Simulation summary

r²SCAN run on ReNbB2 in Amm2 finished: formation energy from the elements = -0.51 eV/atom
r²SCAN run on Ni4SiAs in Pmn2_1 finished: formation energy from the elements = -0.35 eV/atom
optB88-vdW run on ZrHf2C3 in Immm (remark: doubtful: it includes the strain energy of another functional's geometry) finished: formation energy from the elements = -1.07 eV/atom
r²SCAN run on KCd4P3 in R-3m finished: formation energy from the elements = -0.31 eV/atom
GGA-PBE run on Al3P2N in Cmc2_1 finished: formation energy from the elements = -0.79 eV/atom
r²SCAN run on HfRb4O4 in P-42_1c finished: formation energy from the elements = -2.19 eV/atom
r2SCANh run on HfCaLi2S4 in C2 finished: formation energy from the elements = -1.90 eV/atom
r2SCAN+U+rVV10 run on MnTi2Br6 in P-31m finished: formation energy from the elements = -1.40 eV/atom
HSE run on Sr2MgSi2O7 in P21/c finished: formation energy from the elements = -3.08 eV/atom [measured: Sr2MgSi2O7 (P-421m): formation enthalpy = -921.74 kcal/mol (298 K)]
r²SCAN run on TaNa3SeS3 in R3m finished: formation energy from the elements = -1.29 eV/atom
r²SCAN run on Cs2NaAlF6 in P-6m2 finished: formation energy from the elements = -3.35 eV/atom
PET-MAD-S 1.6+D3(BJ) (machine-learned potential) run on HgMgS2 in P-4m2 finished: formation energy from the elements = -0.99 eV/atom
r²SCAN run on platinic oxide (PtO2) in R-3m finished: formation energy from the elements = -0.57 eV/atom [measured: PtO2 (phase not stated): formation enthalpy = -134 kJ/mol, or -0.464 eV/atom (298 K)]
r²SCAN run on Ca2Ni5B4 in C2/m finished: formation energy from the elements = -0.36 eV/atom
r2SCAN+U run on MoAgF8 in P31c finished: formation energy from the elements = -2.11 eV/atom
r2SCAN+rVV10 run on MnO4Se in C2/m finished: formation energy from the elements = -1.31 eV/atom